Calculated properties

Sc2HfNi (Cmcm) by r²SCAN => reflectance at a wavelength of 450 nm 50 %, reflectance at a wavelength of 550 nm 51 %, reflectance at a wavelength of 633 nm 52 %, reflectance at a wavelength of 650 nm 53 %
tetragonal ZrSiSe(001) with a tetragonal ZrSiS(001) overlayer by r2SCAN+rVV10 => work of separation (WoS) 1.00 J m-2, shortest interatomic distance across the interface 2.92 Å, work function difference (film minus the substrate) -0.0937 eV
La-Ag-Zn-Ga compound La2Ag3ZnGa4 (P-4m2) by r²SCAN => G 33.7 GPa, modulus of elasticity in tension 88.8 GPa, ν 0.32, theoretical density 7.54 g/cc, bulk modulus of elasticity 81.9 GPa, universal anisotropic index 0.61
scheelite-type calcium molybdate, -2% isotropic strain within the (001) plane by r²SCAN => lowest zone-center optical phonon frequency (negative if imaginary) 104.1 cm-1, mean clamped-ion dielectric constant 3.802, mean long-wavelength refractive index 1.950, optical birefringence (extraordinary minus ordinary) 0.012; vs experiment: unstrained CaMoO4 (powellite, I41/a): refractive index = 1.97 (at 589 nm, single listed index), size of the birefringence = 0.011 (at 589 nm)
SnSe2/MoSe2 van der Waals heterostructure by r2SCAN+rVV10 with HSE06 band edges (remark: this method failed a lab check: barrier for holes) => valence band lineup (bottom layer measured from the top layer) 0.866 eV
Pd8Se (I4/mmm) by r²SCAN => ħω_p (intraband, unscreened) 3.96 eV, lowest bare plasma energy over all polarisations 3.77 eV, energy of the lowest-lying plasmon 23.59 eV, plasmonic quality factor −ε1/ε2 at 633 nm 0.90, solar absorptance of an opaque sample 26 %, daylight transmittance of a 10 nm film 23 %
gallium aluminum nitride GaAl2N3 (Cm) by r²SCAN => mean atomic volume 10.7 A^3/atom
sodium nickel cobalt oxide Na3NiCo3O8 (R-3m) by r2SCAN+U => in-plane electron effective mass m*ab 1.2 m₀, me*[001] 2.3 m₀
Zn2CdSeTe2 (P3m1), ε_[11-20] = +1.5%, uniaxial by WC => mean atomic volume 28.0 A^3/atom
KIBr6 (P1) by r2SCAN+rVV10 shifted to the HSE06 gap => computed energy difference ΔE (absorption onset minus band gap) 0.40 eV, direct absorption onset at α = 10 μm⁻¹ 3.06 eV, absorption coefficient at 589 nm from direct transitions 0.00 per μm, η_max of an ideal 0.5 μm thick solar cell (direct transitions only) 8.4 %
francium zirconium bromide Fr2ZrBr6 (Fm-3m) by r2SCAN+rVV10 shifted to the HSE06 gap => direct absorption onset at α = 10 μm⁻¹ 4.18 eV, absorption coefficient at 589 nm from direct transitions 0.00 per μm, η_max of an ideal 0.5 μm thick solar cell (direct transitions only) 0.0 %
Ti3SO5 (P31m) by r2SCAN+D3(BJ) => highest zone-center phonon frequency of the computed cell 636.7 cm-1
potassium chromium uranium sulfide K2Cr2US6 (C2/m) by r²SCAN => stiffness matrix element C46 6.3 GPa
Na2GeTeO6 (P-31c), (0001) facet, Na termination above 3 O by r²SCAN => surface formation energy 0.37 J m-2
CeBiO2Cl2 (P4mm) by r2SCAN+U shifted to the HSE06 gap => n⊥c (λ = 589 nm) 2.20, refractive index along the c axis at 589 nm 2.12
hafnium zirconium vanadium oxide Hf2ZrVO8 (P-42m) by GGA-PBEsol => k at 589 nm 0.019, n(193 nm) 2.161